{"formula": "FeIn2SiSe6", "sg": "P-1", "xc": "r2SCAN+rVV10", "unit-cell volume (Z = 2) [Å³]": 488.4}
{"formula": "CrTa2O8", "sg": "Pnma", "xc": "r²SCAN", "unit-cell volume [Å³]": 695.6, "number of atoms in the cell": 44, "volume per atom [Å³]": 15.81}
{"formula": "Hf2ZrTa3Cr6", "sg": "Cmmm", "xc": "r²SCAN", "cell volume V (Z = 2) [Å³]": 386.6, "volume per atom [Å³]": 16.11}
{"formula": "HgZn2Se3", "sg": "Cc", "xc": "r²SCAN", "volume of the unit cell (Z = 4) [Å³]": 594.0}
{"formula": "MgHg2Zn2S5", "sg": "I-4m2", "xc": "HSE", "volume of the unit cell [Å³]": 455.8, "number of atoms in the cell": 20, "volume per atom [Å³]": 22.79}
{"formula": "MgSnFeF6", "sg": "C2", "xc": "r²SCAN", "unit-cell volume (18 atoms) [Å³]": 254.4}
{"formula": "ScHTeSe", "sg": "Cmc21", "xc": "MACE-MPA-0+D3(BJ) (machine-learned potential)", "remark": "doubtful: it relaxed to a cell whose proportions differ from the given one's by over 8%", "cell volume [Å³]": 355.6, "number of formula units Z": 4}
{"formula": "Tl2Pb3CeSe6", "sg": "C2/m", "xc": "r2SCAN+rVV10", "unit cell volume [Å³]": 711.1, "number of formula units Z": 2}
{"formula": "PbI2", "sg": "Pnnm", "xc": "r2SCAN+rVV10", "volume of the unit cell (Z = 2) [Å³]": 262.1, "volume per atom [Å³]": 43.69}
{"formula": "TaMoS2Se2", "sg": "P-6m2", "xc": "PBE+D3(BJ)", "volume of the conventional unit cell (6 atoms) [Å³]": 115.3, "volume per atom [Å³]": 19.21}
{"formula": "ReNi8", "sg": "I4/mmm", "xc": "r²SCAN", "volume of the conventional unit cell [Å³]": 195.2, "number of atoms in the cell": 18}
{"formula": "Cd5S4Se", "sg": "R3m", "xc": "HSE", "cell volume V (hexagonal axes) [Å³]": 784.8, "number of formula units Z": 3, "volume per atom [Å³]": 26.16}
{"formula": "Ti2V3", "sg": "Fmmm", "xc": "r2SCAN+SOC", "unit cell volume [Å³]": 295.7, "number of formula units Z": 4, "volume per atom [Å³]": 14.78}
{"formula": "CdAlBiTe", "sg": "Pmn21", "xc": "r²SCAN", "unit-cell volume [Å³]": 267.8, "number of formula units Z": 2}
{"formula": "CaSnGeP2", "sg": "R3m", "xc": "BEEF-vdW", "unit cell volume (hexagonal axes, Z = 3) [Å³]": 358.5}
{"formula": "La2Mg6Ga3", "sg": "P-62m", "xc": "r²SCAN", "unit cell volume (Z = 1) [Å³]": 267.7}
{"formula": "Mg2CdCl6", "sg": "C2/m", "xc": "HSE06+D3", "conventional cell volume [Å³]": 405.0, "number of atoms in the cell": 18}
{"formula": "β-Si3N4", "xc": "r2SCAN+D4", "unit cell volume [Å³]": 144.7, "number of formula units Z": 2, "volume per atom [Å³]": 10.33}
{"formula": "CaIn2Ge2", "sg": "P-3m1", "xc": "PET-OMAD-S (machine-learned potential)", "cell volume V (Z = 1) [Å³]": 122.3}
{"formula": "SrZnO2", "sg": "P3121", "xc": "SevenNet-l3i5 (machine-learned potential)", "cell volume (12 atoms) [Å³]": 189.8}
{"formula": "In2GaSbAs2", "sg": "Imm2", "xc": "DFT-LDA", "volume of the unit cell (12 atoms) [Å³]": 333.7}
{"formula": "Au", "sg": "Fm-3m", "xc": "RPBE", "volume of the conventional unit cell [Å³]": 75.06, "number of atoms in the cell": 4, "volume per atom [Å³]": 18.76}
{"formula": "Pd4Cu4Zn", "sg": "I4/mmm", "xc": "r²SCAN", "cell volume [Å³]": 238.0, "number of atoms in the cell": 18, "volume per atom [Å³]": 13.22}
{"formula": "MgZn4Se5", "sg": "I-4m2", "xc": "PET-MAD-S 1.6 (machine-learned potential)", "volume of the unit cell [Å³]": 468.2, "number of atoms in the cell": 20, "volume per atom [Å³]": 23.41}
{"formula": "PbSn2SeI4", "sg": "I4/mcm", "xc": "r2SCAN+rVV10", "volume of the unit cell [Å³]": 1055, "number of atoms in the cell": 32}
{"formula": "Mg2SiO4", "sg": "Pbam", "xc": "rigid-ion Morse (force field)", "conventional cell volume (14 atoms) [Å³]": 131.1}
{"formula": "WV2C3", "sg": "Amm2", "xc": "PET-OMat-S (machine-learned potential)", "cell volume V [Å³]": 116.1, "number of formula units Z": 2}
{"formula": "Sr2Al2S5", "sg": "P41212", "xc": "HSE", "unit cell volume [Å³]": 1881, "number of atoms in the cell": 72}
{"formula": "C15 ZrFe2", "sg": "Fd-3m", "xc": "vdW-DF-cx", "unit-cell volume (Z = 8) [Å³]": 334.3}
{"formula": "rocksalt SnAs", "xc": "DFT-LDA", "volume of the unit cell [Å³]": 181.8, "number of atoms in the cell": 8}
{"formula": "Hf3MnRu2", "sg": "P4/mmm", "xc": "GGA-PBEsol", "unit cell volume (6 atoms) [Å³]": 95.93}
{"formula": "MoCl6", "sg": "P-31m", "xc": "r2SCAN+D3(BJ)", "conventional cell volume [Å³]": 174.1, "number of atoms in the cell": 7}